Calculated properties

r2SCAN predicts that CaAu4Al3 (No. 123) has a colour CIELAB (L*) of 90, a colour CIELAB (a*) of -2, a colour CIELAB (b*) of 5 and a colour CIELAB (C*) of 5.

r2SCAN predicts that MoAl12 (No. 204) has a colour CIELAB (L*) of 87, a colour CIELAB (a*) of 1, a colour CIELAB (b*) of -1 and a colour CIELAB (C*) of 1.

r2SCAN gives Ta3AsS3 (No. 176) a colour CIELAB (L*) of 70, a colour CIELAB (a*) of -2, a colour CIELAB (b*) of 1 and a colour CIELAB (C*) of 2.

r2SCAN predicts that Nb5Sn (Cmmm) has a colour CIELAB (L*) of 79, a colour CIELAB (a*) of 3, a colour CIELAB (b*) of 5 and a colour CIELAB (C*) of 6.

r2SCAN predicts that MgNb4Ir5 (P4/mmm) has a colour CIELAB (L*) of 80, a colour CIELAB (a*) of -3, a colour CIELAB (b*) of -2 and a colour CIELAB (C*) of 3.

r2SCAN gives ScAuSi (No. 186) a colour CIELAB (L*) of 78, a colour CIELAB (a*) of -1, a colour CIELAB (b*) of -2 and a colour CIELAB (C*) of 2.

r2SCAN gives Zn5Ga (No. 123) a colour CIELAB (L*) of 94, a colour CIELAB (a*) of 0.00, a colour CIELAB (b*) of 2 and a colour CIELAB (C*) of 2.

r2SCAN gives YIrAs (No. 109) a colour CIELAB (L*) of 75, a colour CIELAB (a*) of -7, a colour CIELAB (b*) of 7 and a colour CIELAB (C*) of 10.